First-principles data

| formula | symmetry | case | method | remark | result |
|---|---|---|---|---|---|
| scheelite calcium tungstate | - | +2% [001] uniaxial strain, lateral dimensions fixed | r2SCAN+D3(BJ) | - | computed band gap 4.6 eV |
| delta-cadmium iodate | - | - | r2SCAN+rVV10 shifted to the HSE06 gap | - | refractive index at 589 nm (along a) 2.07; refractive index at 589 nm (along b) 2.11; refractive index at 589 nm (along c) 2.07 |
| Co-Ni-Pt compound Co3Ni2Pt4 | C2/m | - | r2SCAN | - | states at Fermi level with spin-orbit coupling 0.72 per eV per atom; cohesive energy with spin-orbit coupling 4.95 eV/atom |
| Re5Al8 | I4/mmm | - | r2SCAN | - | density 10.30 g/cm³; energy above competing phases 155 meV/atom; cohesive energy 5.32 eV/atom; states at Fermi level 0.52 per eV per atom |
| calcium yttrium sulfide (CaY4S7) | Cm | - | r2SCAN | - | rms displacement at 298 K (Ca, a) 0.088 Å; rms displacement at 298 K (Ca, b) 0.087 Å; rms displacement at 298 K (Ca, c) 0.093 Å; rms displacement at 298 K (Y, a) 0.095 Å; rms displacement at 298 K (Y, b) 0.079 Å; rms displacement at 298 K (Y, c) 0.105 Å |
| lead tin sulfide (Pb3SnS4) | Pm | neutral V_S defect (site 3 of 4), 32-atom cell, μi = μi(pure element) | PET-MAD-S 1.6 (machine-learned potential) | doubtful: it includes the strain energy of another functional's geometry | formation energy 2.7 eV |
| iron hafnium fluoride (FeHfF6) | Immm | - | r2SCAN+U | - | electron density of states mass 12 m_e; effective density of conduction states at 300 K 9.9e+20 per cm³; distance to the next conduction band of its spin 0.08 eV; hole mass 33 m_e; hole density of states mass 18 m_e; effective density of valence states at 300 K 1.9e+21 per cm³ |
| scandium gallium silicide (Sc2Ga3Si2) | C2/m | - | r2SCAN | - | permittivity at 633 nm (ε1) 0.81; permittivity at 633 nm (ε2) 31 |
| 1T-zirconium ditelluride | P-3m1 | -0.8% strain applied along the [1-100] axis | rSCAN | - | density of states within about 0.2 eV of the Fermi level 0.244 states/eV per atom; mean Fermi velocity 4.140 10⁵ m/s |
| PdRh3Te8 | C2/m | - | r2SCAN+rVV10 | - | elastic constant (C11) 66.2 GPa; elastic constant (C12) 35.5 GPa; elastic constant (C13) 36.6 GPa; elastic constant (C22) 117 GPa; elastic constant (C23) 57.7 GPa; elastic constant (C33) 123 GPa |
| barium strontium silicide (BaSr3Si2) | Pmc2_1 | for T = 600 K | r2SCAN | - | median free path (heat carriers) 7.0 nm; median speed (heat carriers) 1.8 km/s; median lifetime (heat carriers) 3.7 ps |
| CH8N4O4S | P-1 | - | HSE06 | - | computed least direct gap 7.07 eV; computed band gap with spin-orbit coupling 7.01 eV |
| Cd3SeTe2 | P6_3mc | - | r2SCAN | - | lowest optical phonon at the zone centre (negative if imaginary) 18.73 cm⁻¹; mean lattice thermal conductivity at 300 K 3.947 W/(m K); lattice thermal conductivity across the c axis at 300 K 4.116 W/(m K); lattice thermal conductivity along the c axis at 300 K 3.611 W/(m K); mean lattice thermal conductivity at 300 K with a single isotope of each element 4.000 W/(m K) |
| La6GeSe5 | C2/m | - | r2SCAN+rVV10 | - | shear modulus 38.8 GPa; Young's modulus 98.6 GPa; Poisson ratio 0.27; density 6.29 g/cm³; hydrostatic bulk modulus 72.0 GPa; universal anisotropy index 2.0 |
| Al2La6GeS14 | P3 | electrons | HSE06 + SOC | - | Seebeck coefficient at 900 K (doping 1e+18 per cm³) -704 μV/K; Seebeck coefficient at 900 K (doping 1e+19 per cm³) -506 μV/K; Seebeck coefficient at 900 K (doping 1e+20 per cm³) -309 μV/K; Seebeck coefficient at 900 K (doping 1e+21 per cm³) -114 μV/K |
| CaCrO(AsO4) | C2/c | at 300 K | r2SCAN+U | - | lattice thermal conductivity 4.6 W/(m K); isotopically pure lattice thermal conductivity 4.6 W/(m K); lattice thermal conductivity in 100 nm grains 3.6 W/(m K); lattice thermal diffusivity 1.8 mm²/s; isochoric heat capacity 2.55 MJ/(m³ K); heat capacity weighted anharmonic linewidth percent of frequency 2.4 |
| MgAg2GeS4 | I-4 | holes | HSE06 + SOC | - | Seebeck coefficient at 600 K (doping 1e+18 per cm³) 784 μV/K; Seebeck coefficient at 600 K (doping 1e+19 per cm³) 585 μV/K; Seebeck coefficient at 600 K (doping 1e+20 per cm³) 388 μV/K; Seebeck coefficient at 600 K (doping 1e+21 per cm³) 192 μV/K |
| Nb2Ti2InPbBa2O12 | P-4m2 | - | r2SCAN | - | density 6.83 g/cm³; energy above competing phases 103 meV/atom; cohesive energy 6.08 eV/atom; states at Fermi level 0.20 per eV per atom |
| Ta-Nb-In compound Ta4Nb5In | P4/mmm | - | r2SCAN | - | electrons per atom (filled shells, Ta 5d) 3.9; band centre from the Fermi level (filled shells, Ta 5d) -1.66 eV; electrons per atom (filled shells, Nb 4d) 4.3; band centre from the Fermi level (filled shells, Nb 4d) -1.77 eV; electrons per atom (filled shells, In 5s) 1.0; band centre from the Fermi level (filled shells, In 5s) -6.41 eV |
| ZnTiMo(PO4)3 | R3c | - | HSE06 | - | computed least direct gap 1.51 eV |
| Zr5InPb3 | P63/mcm | - | r2SCAN | - | formation energy -0.4 eV/atom |
| LaZrO2N | Pnma | - | r2SCAN | - | electron density of states mass 0.65 m_e; effective density of conduction states at 300 K 1.3e+19 per cm³; distance to the next conduction band 0.24 eV; hole mass 0.90 m_e; hole density of states mass 6.9 m_e; effective density of valence states at 300 K 4.5e+20 per cm³ |
| Hf2Ti2O | P4/mmm | - | HSEsol | - | lowest optical phonon at the zone centre (negative if imaginary) 137.8 cm⁻¹ |
| CuMg2O3 | P21/c | - | r2SCAN+U+rVV10 | - | formation energy -2.3 eV/atom |